First-principles data

HSE06 + spin-orbit coupling gives free holes in CdAlSbS [No. 160] a Seebeck coefficient (1e+18 cm⁻³ doping, 900 K) of 517 μV K⁻¹, a Seebeck coefficient (1e+19 cm⁻³ doping, 900 K) of 353 μV K⁻¹, a Seebeck coefficient (1e+20 cm⁻³ doping, 900 K) of 175 μV K⁻¹ and a Seebeck coefficient (1e+21 cm⁻³ doping, 900 K) of 75 μV K⁻¹.
HSE06 + spin-orbit coupling predicts that electron carriers in Ca$_3$Ta$_4$O$_{12}$F$_2$ [No. 166] has a Seebeck coefficient (1e+18 cm⁻³ doping, 900 K) of -732 μV K⁻¹, a Seebeck coefficient (1e+19 cm⁻³ doping, 900 K) of -534 μV K⁻¹, a Seebeck coefficient (1e+20 cm⁻³ doping, 900 K) of -338 μV K⁻¹ and a Seebeck coefficient (1e+21 cm⁻³ doping, 900 K) of -157 μV K⁻¹.
r2SCAN + spin-orbit coupling predicts that electron carriers in ZrPtSi [No. 62] (remark: The undoped crystal's own electrons and holes change the coefficient by 10 μV/K or more up to 10²⁰ per cm³ at 300 K, up to 10²⁰ at 600 K and up to 10²¹ at 900 K, and the second set's often at heavier doping and lower temperature too. Those values hang on the overlap, and on giving electrons and holes the same relaxation time. HSE06 gives these bands no gap) has a Seebeck coefficient (1e+18 cm⁻³ doping, 900 K) of -19 μV K⁻¹, a Seebeck coefficient (1e+19 cm⁻³ doping, 900 K) of -20 μV K⁻¹, a Seebeck coefficient (1e+20 cm⁻³ doping, 900 K) of -27 μV K⁻¹ and a Seebeck coefficient (1e+21 cm⁻³ doping, 900 K) of -66 μV K⁻¹.
r2SCAN + spin-orbit coupling predicts that electrons in Zn2SnTe4 [P-42m] (remark: The undoped crystal's own electrons and holes change the coefficient by 10 μV/K or more up to 10¹⁹ per cm³ at 300 K, up to 10¹⁹ at 600 K and up to 10²⁰ at 900 K, and the second set's often at heavier doping and lower temperature too. Those values hang on the gap, and on giving electrons and holes the same relaxation time. r2SCAN usually makes a gap too narrow. HSE06 gives these bands a gap of 0.19 eV) has a Seebeck coefficient (1e+18 cm⁻³ doping, 900 K) of -56 μV K⁻¹, a Seebeck coefficient (1e+19 cm⁻³ doping, 900 K) of -73 μV K⁻¹ and a Seebeck coefficient (1e+20 cm⁻³ doping, 900 K) of -120 μV K⁻¹.
HSE06 + spin-orbit coupling gives electron carriers in ScTaO$_4$ [No. 30] a Seebeck coefficient (1e+18 cm⁻³ doping, 900 K) of -744 μV K⁻¹, a Seebeck coefficient (1e+19 cm⁻³ doping, 900 K) of -546 μV K⁻¹, a Seebeck coefficient (1e+20 cm⁻³ doping, 900 K) of -351 μV K⁻¹ and a Seebeck coefficient (1e+21 cm⁻³ doping, 900 K) of -173 μV K⁻¹.
HSE06 + spin-orbit coupling gives electron carriers in Mg$_2$ZnTe$_3$ [No. 9] a Seebeck coefficient (1e+18 cm⁻³ doping, 900 K) of -436 μV K⁻¹, a Seebeck coefficient (1e+19 cm⁻³ doping, 900 K) of -251 μV K⁻¹ and a Seebeck coefficient (1e+20 cm⁻³ doping, 900 K) of -149 μV K⁻¹.
r2SCAN + spin-orbit coupling gives electrons in PdSiSe3 [C2/m] (remark: The undoped crystal's own electrons and holes change the coefficient by 10 μV/K or more up to 10¹⁸ per cm³ at 900 K, and the second set's often at heavier doping and lower temperature too. Those values hang on the gap, and on giving electrons and holes the same relaxation time. r2SCAN usually makes a gap too narrow) a Seebeck coefficient (1e+18 cm⁻³ doping, 900 K) of -630 μV K⁻¹, a Seebeck coefficient (1e+19 cm⁻³ doping, 900 K) of -456 μV K⁻¹, a Seebeck coefficient (1e+20 cm⁻³ doping, 900 K) of -267 μV K⁻¹ and a Seebeck coefficient (1e+21 cm⁻³ doping, 900 K) of -117 μV K⁻¹.
HSE06 + spin-orbit coupling predicts that positive charge carriers (holes) in Zn4KP3 [R-3m] has a Seebeck coefficient (1e+18 cm⁻³ doping, 900 K) of 602 μV K⁻¹, a Seebeck coefficient (1e+19 cm⁻³ doping, 900 K) of 437 μV K⁻¹, a Seebeck coefficient (1e+20 cm⁻³ doping, 900 K) of 241 μV K⁻¹ and a Seebeck coefficient (1e+21 cm⁻³ doping, 900 K) of 76 μV K⁻¹.
r2SCAN + spin-orbit coupling predicts that electron carriers in LiInS$_2$ [No. 33] has a Seebeck coefficient (1e+18 cm⁻³ doping, 900 K) of -504 μV K⁻¹, a Seebeck coefficient (1e+19 cm⁻³ doping, 900 K) of -308 μV K⁻¹ and a Seebeck coefficient (1e+20 cm⁻³ doping, 900 K) of -135 μV K⁻¹.
HSE06 + spin-orbit coupling gives electron carriers in NbO(PO$_4$) [No. 33] a Seebeck coefficient (1e+18 cm⁻³ doping, 900 K) of -736 μV K⁻¹, a Seebeck coefficient (1e+19 cm⁻³ doping, 900 K) of -538 μV K⁻¹, a Seebeck coefficient (1e+20 cm⁻³ doping, 900 K) of -338 μV K⁻¹ and a Seebeck coefficient (1e+21 cm⁻³ doping, 900 K) of -130 μV K⁻¹.
r2SCAN + spin-orbit coupling predicts that holes in BaSi4O9 [P321] has a Seebeck coefficient (1e+18 cm⁻³ doping, 900 K) of 780 μV K⁻¹, a Seebeck coefficient (1e+19 cm⁻³ doping, 900 K) of 582 μV K⁻¹, a Seebeck coefficient (1e+20 cm⁻³ doping, 900 K) of 384 μV K⁻¹ and a Seebeck coefficient (1e+21 cm⁻³ doping, 900 K) of 188 μV K⁻¹.
r2SCAN + spin-orbit coupling predicts that free holes in cubic ZrO$_2$ [No. 225] has a Seebeck coefficient (1e+18 cm⁻³ doping, 900 K) of 779 μV K⁻¹, a Seebeck coefficient (1e+19 cm⁻³ doping, 900 K) of 581 μV K⁻¹, a Seebeck coefficient (1e+20 cm⁻³ doping, 900 K) of 384 μV K⁻¹ and a Seebeck coefficient (1e+21 cm⁻³ doping, 900 K) of 198 μV K⁻¹.
r2SCAN + spin-orbit coupling gives electrons in Na2TiOS2 [P21/c] (remark: The electrons are so heavy that they may hop rather than move in bands, which the calculation assumes) a Seebeck coefficient (1e+18 cm⁻³ doping, 900 K) of -845 μV K⁻¹, a Seebeck coefficient (1e+19 cm⁻³ doping, 900 K) of -646 μV K⁻¹, a Seebeck coefficient (1e+20 cm⁻³ doping, 900 K) of -448 μV K⁻¹ and a Seebeck coefficient (1e+21 cm⁻³ doping, 900 K) of -248 μV K⁻¹.
r2SCAN + spin-orbit coupling gives electron carriers in Zr(SO$_4$)$_2$ [No. 62] a Seebeck coefficient (1e+18 cm⁻³ doping, 900 K) of -772 μV K⁻¹, a Seebeck coefficient (1e+19 cm⁻³ doping, 900 K) of -574 μV K⁻¹, a Seebeck coefficient (1e+20 cm⁻³ doping, 900 K) of -375 μV K⁻¹ and a Seebeck coefficient (1e+21 cm⁻³ doping, 900 K) of -179 μV K⁻¹.
r2SCAN + spin-orbit coupling gives electrons in TlP5 [Pmc21] a Seebeck coefficient (1e+18 cm⁻³ doping, 900 K) of -685 μV K⁻¹, a Seebeck coefficient (1e+19 cm⁻³ doping, 900 K) of -493 μV K⁻¹, a Seebeck coefficient (1e+20 cm⁻³ doping, 900 K) of -298 μV K⁻¹ and a Seebeck coefficient (1e+21 cm⁻³ doping, 900 K) of -114 μV K⁻¹.
r2SCAN + spin-orbit coupling predicts that free holes in K$_2$Au$_2$SnS$_4$ [No. 2] has a Seebeck coefficient (1e+18 cm⁻³ doping, 900 K) of 676 μV K⁻¹, a Seebeck coefficient (1e+19 cm⁻³ doping, 900 K) of 478 μV K⁻¹, a Seebeck coefficient (1e+20 cm⁻³ doping, 900 K) of 282 μV K⁻¹ and a Seebeck coefficient (1e+21 cm⁻³ doping, 900 K) of 100 μV K⁻¹.
r2SCAN + spin-orbit coupling gives free holes in ZnAl$_{10}$O$_{16}$ [No. 160] (remark: The holes are so heavy that they may hop rather than move in bands, which the calculation assumes) a Seebeck coefficient (1e+18 cm⁻³ doping, 900 K) of 855 μV K⁻¹, a Seebeck coefficient (1e+19 cm⁻³ doping, 900 K) of 656 μV K⁻¹, a Seebeck coefficient (1e+20 cm⁻³ doping, 900 K) of 458 μV K⁻¹ and a Seebeck coefficient (1e+21 cm⁻³ doping, 900 K) of 262 μV K⁻¹.
HSE06 + spin-orbit coupling predicts that electron carriers in Ag$_2$CdSiO$_4$ [No. 82] has a Seebeck coefficient (1e+18 cm⁻³ doping, 900 K) of -503 μV K⁻¹, a Seebeck coefficient (1e+19 cm⁻³ doping, 900 K) of -307 μV K⁻¹ and a Seebeck coefficient (1e+20 cm⁻³ doping, 900 K) of -132 μV K⁻¹.
r2SCAN + spin-orbit coupling gives free holes in ScO$_2$ [No. 12] a Seebeck coefficient (1e+18 cm⁻³ doping, 900 K) of 852 μV K⁻¹, a Seebeck coefficient (1e+19 cm⁻³ doping, 900 K) of 654 μV K⁻¹, a Seebeck coefficient (1e+20 cm⁻³ doping, 900 K) of 456 μV K⁻¹ and a Seebeck coefficient (1e+21 cm⁻³ doping, 900 K) of 260 μV K⁻¹.
HSE06 + spin-orbit coupling gives holes in LaZr3F15 [R3m] (remark: The holes are so heavy that they may hop rather than move in bands, which the calculation assumes) a Seebeck coefficient (1e+18 cm⁻³ doping, 900 K) of 848 μV K⁻¹, a Seebeck coefficient (1e+19 cm⁻³ doping, 900 K) of 650 μV K⁻¹, a Seebeck coefficient (1e+20 cm⁻³ doping, 900 K) of 452 μV K⁻¹ and a Seebeck coefficient (1e+21 cm⁻³ doping, 900 K) of 254 μV K⁻¹.
r2SCAN + spin-orbit coupling gives valence-band holes in Cu2HgSnTe3Se [Cm, monoclinic] (remark: The undoped crystal's own electrons and holes change the coefficient by 10 μV/K or more up to 10²⁰ per cm³ at 300 K, up to 10²⁰ at 600 K and up to 10²⁰ at 900 K, and the second set's often at heavier doping and lower temperature too. Those values, of which some even have their sign reversed, hang on the overlap, and on giving electrons and holes the same relaxation time. r2SCAN can close a real gap. HSE06 gives these bands a gap of 0.15 eV) a Seebeck coefficient (1e+18 cm⁻³ doping, 900 K) of -20 μV K⁻¹, a Seebeck coefficient (1e+19 cm⁻³ doping, 900 K) of -14 μV K⁻¹, a Seebeck coefficient (1e+20 cm⁻³ doping, 900 K) of 41 μV K⁻¹ and a Seebeck coefficient (1e+21 cm⁻³ doping, 900 K) of 105 μV K⁻¹.
r2SCAN + spin-orbit coupling predicts that free holes in Ba$_2$CaUO$_6$ [No. 14] has a Seebeck coefficient (1e+18 cm⁻³ doping, 900 K) of 812 μV K⁻¹, a Seebeck coefficient (1e+19 cm⁻³ doping, 900 K) of 613 μV K⁻¹, a Seebeck coefficient (1e+20 cm⁻³ doping, 900 K) of 415 μV K⁻¹ and a Seebeck coefficient (1e+21 cm⁻³ doping, 900 K) of 215 μV K⁻¹.
r2SCAN + spin-orbit coupling gives holes in LaPO4 [P21/c] a Seebeck coefficient (1e+18 cm⁻³ doping, 900 K) of 808 μV K⁻¹, a Seebeck coefficient (1e+19 cm⁻³ doping, 900 K) of 610 μV K⁻¹, a Seebeck coefficient (1e+20 cm⁻³ doping, 900 K) of 412 μV K⁻¹ and a Seebeck coefficient (1e+21 cm⁻³ doping, 900 K) of 217 μV K⁻¹.
r2SCAN + spin-orbit coupling gives electron carriers in Cd$_4$Al$_6$O$_{12}$Te [No. 217] a Seebeck coefficient (1e+18 cm⁻³ doping, 900 K) of -503 μV K⁻¹, a Seebeck coefficient (1e+19 cm⁻³ doping, 900 K) of -307 μV K⁻¹ and a Seebeck coefficient (1e+20 cm⁻³ doping, 900 K) of -132 μV K⁻¹.